Crystal, Space group, Method, Fermi-level DOS projected onto Zr 4d orbitals (per eV per Zr atom), Fermi-level DOS projected onto Ru 4d orbitals (per eV per Ru atom), Fermi-level DOS projected onto Br 4p orbitals (per eV per Br atom)
Zr6RuBr15, Im-3m, r2SCAN+rVV10, 1.29, 0.027, 0.078